Simulation summary

At the HSE06 + SOC level, Pt1 Se2 (space group R-3m, #166) shows an intrinsic a-axis conductivity normalised by the relaxation time τ at 600 K of 0.010 ×10¹⁸ per Ω m s, an intrinsic a-axis conductivity normalised by the relaxation time τ at 900 K of 0.22 ×10¹⁸ per Ω m s, a c-axis electrical conductivity per relaxation time σ/τ of the undoped material at 600 K of 0.013 ×10¹⁸ per Ω m s and a c-axis electrical conductivity per relaxation time σ/τ of the undoped material at 900 K of 0.24 ×10¹⁸ per Ω m s.
According to r2SCAN + SOC, SbTeSe (space group C2/m) (remark: The undoped crystal's own electrons and holes change the coefficient by 10 μV/K or more up to 10¹⁹ per cm³ at 300 K, up to 10²⁰ at 600 K and up to 10²⁰ at 900 K, and the second set's often at heavier doping and lower temperature too. Those values, of which some even have their sign reversed, hang on the overlap, and on giving electrons and holes the same relaxation time. r2SCAN can close a real gap. HSE06 gives these bands a gap of 0.21 eV) has an undoped conductivity σ divided by scattering time τ at 300 K of 2.0 ×10¹⁸ per Ω m s, an undoped conductivity σ divided by scattering time τ at 600 K of 5.7 ×10¹⁸ per Ω m s and an undoped conductivity σ divided by scattering time τ at 900 K of 12 ×10¹⁸ per Ω m s.